DFT results

We ran SevenNet-0 (machine-learned potential) on Pd1 Zn5 (P-62m) (remark: doubtful: it relaxed to a cell whose proportions differ from the given one's by over 8%) and found that its formation energy per atom is -0.25 eV atom⁻¹. When a RuB2 contact to 4H-SiC(000-1) is calculated with r²SCAN with HSE06 band edges (remark: this method failed its lab check), the Schottky barrier to the conduction band is 1.15 eV and the Schottky barrier to the valence band is 1.98 eV. We ran r²SCAN on hollandite-type KIr4O8 (I4/m) and found that its Curie–Weiss temperature is 204 K. When Ga4 Pt3 Ru1 Y2 (P-4m2) is calculated with r²SCAN, the C11 is 180 GPa, the C12 is 117 GPa, the C13 is 123 GPa, the C33 is 178 GPa, the C44 is 31.0 GPa and the C66 is 45.2 GPa. We ran HISS on Cu2 O5 Sr3 (Immm) and found that its calculated electronic band gap is 0.00 eV. We ran r²SCAN on P6 Ru7 Zr4 (Im-3m) and found that its formation energy per atom is -1.01 eV atom⁻¹. We ran optPBE-vdW on GaAlB2Sb4 (Pmm2) (+1% biaxial strain in the (001) plane) (remark: without LO-TO splitting) and found that its highest phonon wavenumber at q = 0 (without LO–TO splitting) is 486 cm^-1. We ran r²SCAN with HSE06 band edges on crystalline TiWN2 on amorphous Al2O3, with 7 interfacial O atoms per nm² (remark: a learned potential made the glass; doubtful) and found that its Schottky barrier to the valence band is 2.558 eV. When Fe14 Ga1 Mo1 (Cmmm) is calculated with r²SCAN, the volume per atom is 12.1 Å³ per atom. When a VCoSi contact to Ge(110) is calculated with r²SCAN, the specific interface energy γ_i is 1.82 J m-2. When monoclinic TaNi3 is calculated with r²SCAN, the abs. cross section per particle volume (small sphere in water, 400–700 nm) is 8.2 μm²/μm³ and the abs. cross section per particle volume (small sphere in water, 700–1350 nm) is 3.3 μm²/μm³. We ran r²SCAN on Ag1 Ir3 Sn4 Sr2 (P-4m2) and found that its mean Bader atomic volume of strontium is 19.0 Å^3, its mean Bader atomic volume of iridium is 27.9 Å^3, its mean Bader atomic volume of silver is 21.4 Å^3 and its mean Bader atomic volume of tin is 21.6 Å^3. When Al2 Ca1 Mn2 (I4/mmm) is calculated with revTPSS, the volume per atom is 18.5 Å³ per atom. When Cs2 Ni2 Pt1 Se4 (Fmmm) is calculated with r²SCAN+rVV10, the closest Ni–Se contact distance is 2.33 Å, the closest Pt–Se contact distance is 2.47 Å and the closest Cs–Se contact distance is 3.67 Å. We ran r²SCAN+D3(BJ) on Ac1 Rb1 Se1 Te1 (R3m) and found that its calculated minimum direct energy gap is 2.734 eV. We ran r²SCAN+rVV10 shifted to the HSE06 gap on Cs2IBr (R-3m) and found that its absorption threshold for vertical transitions at α = 1 μm⁻¹ is 5.05 eV, its calculated absorption onset energy minus bandgap is 0.04 eV, its absorption threshold for vertical transitions at α = 10 μm⁻¹ is 5.59 eV, its direct absorption coefficient at 589 nm is 0.00 per μm and its ideal PCE at 0.5 μm absorber thickness (direct transitions only) is 0.0 %. We ran r²SCAN on Al2 Cu1 Ni1 Pt2 Ti2 (P-4m2) and found that its EFG tensor eigenvalue V_zz for Ti is 0.29 ×10²¹ V/m², its EFG asymmetry (Ti) is 0.93, its unsigned quadrupole coupling constant (QCC) of Ti is 1.70 MHz, its highest nuclear quadrupole resonance frequency of titanium is 0.331 MHz, its EFG tensor eigenvalue V_zz for Ni is 2.34 ×10²¹ V/m² and its EFG asymmetry (Ni) is 0.00. When Mn4 Mo1 Ru1 (F-43m) is calculated with r²SCAN, the density ρ is 8.71 g/cm^3. When the (100) surface of Cs2CdPb (Cmcm) is calculated with r²SCAN+rVV10, the E_surf is 0.23 J m-2. When Y3ZnN (P4/mmm) is calculated with WC, the DOS near E_F (about ±0.2 eV) is 1.041 states/eV per atom. When Sc4Co (I4/m) (+0.5% biaxial strain in the (100) plane) is calculated with r²SCAN, the softest optical mode frequency at q = 0 (negative if unstable) is 91.53 cm^-1. We ran r²SCAN on I2 O9 P2 (Cc) and found that its volume per atom is 15.4 Å³ per atom. When O1 Se4 Sr5 (I4) is calculated with r²SCAN+rVV10, the mean Bader atomic volume of strontium is 19.4 Å^3, the mean Bader atomic volume of oxygen is 23.0 Å^3 and the mean Bader atomic volume of selenium is 39.8 Å^3. When L12 TaRh3 (T = 300 K) is calculated with r²SCAN, the phonon frequency at which cumulative κ_lat reaches 50% of the total is 125 cm^-1 and the phonon frequency at which cumulative κ_lat reaches 90% of the total is 183 cm^-1.